Q: What does r2SCAN give for Hg1 Mg3 Te4 [P-43m]?
A: The Grüneisen parameter at room temperature is 0.575, the isobaric heat capacity at room temperature is 190.24 J/(mol K) and the S(298.15 K) is 333.68 J/(mol K).

Task: estimate the PBEsol result for Ge4Te3Se [R3m].
Answer: Grüneisen parameter at room temperature 1.289, isobaric heat capacity at room temperature 198.16 J/(mol K) and S(298.15 K) 349.68 J/(mol K)

Task: estimate the r2SCAN result for magnesium telluride (MgTe) [F-43m].
Answer: Grüneisen parameter at room temperature 0.558, isobaric heat capacity at room temperature 47.02 J/(mol K) and S(298.15 K) 75.24 J/(mol K)
In the lab, MgTe (phase not stated) shows a standard entropy of 74.5 J/(mol K) (298 K).